Simulation summary

At the r2SCAN + spin-orbit coupling level, ZnBeTe$_2$ (No. 115) shows an intrinsic S at 900 K of -120 uV/K.
According to r2SCAN + spin-orbit coupling, Ag2HfTeO6 (R3) (remark: The undoped crystal's own electrons and holes change the coefficient by 10 μV/K or more up to 10¹⁹ per cm³ at 900 K, and the second set's often at heavier doping and lower temperature too. Those values, of which some even have their sign reversed, hang on the gap, and on giving electrons and holes the same relaxation time. r2SCAN usually makes a gap too narrow. HSE06 gives these bands a gap of 2.31 eV) has a S$_a$ (undoped, 900 K) of -592 uV/K and a thermopower S (undoped, c direction, 900 K) of -460 uV/K.
At the HSE06 + spin-orbit coupling level, Ba2Ag2AsP (P-6m2) shows a S$_a$ (undoped, 600 K) of 278 uV/K, a S$_a$ (undoped, 900 K) of 184 uV/K, a thermopower S (undoped, c direction, 600 K) of 78 uV/K and a thermopower S (undoped, c direction, 900 K) of 64 uV/K.
According to r2SCAN + spin-orbit coupling, Mg$_2$Rh$_5$GaB$_2$ (No. 127) (remark: The undoped crystal's own electrons and holes change the coefficient by 10 μV/K or more up to 10²¹ per cm³ at 300 K, up to 10²¹ at 600 K and up to 10²¹ at 900 K, and the second set's often at heavier doping and lower temperature too. Those values hang on the overlap, and on giving electrons and holes the same relaxation time. r2SCAN can close a real gap) has a S$_a$ (undoped, 300 K) of 6 uV/K, a S$_a$ (undoped, 600 K) of 10 uV/K, a S$_a$ (undoped, 900 K) of 12 uV/K, a thermopower S (undoped, c direction, 300 K) of 15 uV/K, a thermopower S (undoped, c direction, 600 K) of 25 uV/K and a thermopower S (undoped, c direction, 900 K) of 35 uV/K.
At the r2SCAN + spin-orbit coupling level, HgCdSe$_2$ (No. 8) (remark: The undoped crystal's own electrons and holes change the coefficient by 10 μV/K or more up to 10¹⁹ per cm³ at 300 K, up to 10¹⁹ at 600 K and up to 10²⁰ at 900 K, and the second set's often at heavier doping and lower temperature too. Those values, of which some even have their sign reversed, hang on the gap, and on giving electrons and holes the same relaxation time. r2SCAN usually makes a gap too narrow. HSE06 gives these bands a gap of 0.54 eV) shows an undoped Seebeck coefficient along the best-conducting direction at room temperature of -128 uV/K, an undoped Seebeck coefficient along the best-conducting direction at 600 K of -95 uV/K, an undoped Seebeck coefficient along the best-conducting direction at 900 K of -81 uV/K, an undoped Seebeck coefficient along the second-best conducting direction at room temperature of -131 uV/K, an undoped Seebeck coefficient along the second-best conducting direction at 600 K of -98 uV/K and an undoped Seebeck coefficient along the second-best conducting direction at 900 K of -86 uV/K.
According to r2SCAN + spin-orbit coupling, Mo$_2$SeS$_3$ (No. 156) (remark: The undoped crystal's own electrons and holes change the coefficient by 10 μV/K or more up to 10¹⁹ per cm³ at 900 K, and the second set's often at heavier doping and lower temperature too. Those values hang on the gap, and on giving electrons and holes the same relaxation time. r2SCAN usually makes a gap too narrow. HSE06 gives these bands a gap of 1.16 eV) has a S$_a$ (undoped, 600 K) of -199 uV/K, a S$_a$ (undoped, 900 K) of -116 uV/K and a thermopower S (undoped, c direction, 600 K) of 468 uV/K.
At the r2SCAN + spin-orbit coupling level, SrAg$_2$GeSe$_2$S$_2$ (No. 5) (remark: The undoped crystal's own electrons and holes change the coefficient by 10 μV/K or more up to 10¹⁸ per cm³ at 900 K, and the second set's often at heavier doping and lower temperature too. Those values hang on the gap, and on giving electrons and holes the same relaxation time. r2SCAN usually makes a gap too narrow. HSE06 gives these bands a gap of 1.09 eV) shows an undoped Seebeck coefficient along the best-conducting direction at room temperature of -286 uV/K, an undoped Seebeck coefficient along the best-conducting direction at 600 K of -113 uV/K, an undoped Seebeck coefficient along the best-conducting direction at 900 K of -60 uV/K, an undoped Seebeck coefficient along the second-best conducting direction at room temperature of -81 uV/K, an undoped Seebeck coefficient along the second-best conducting direction at 600 K of 1 uV/K and an undoped Seebeck coefficient along the second-best conducting direction at 900 K of 25 uV/K.
At the HSE06 + spin-orbit coupling level, LuPdAs (No. 189) shows an intrinsic S at room temperature of -6 uV/K, an intrinsic S at 600 K of -1 uV/K and an intrinsic S at 900 K of 0 uV/K.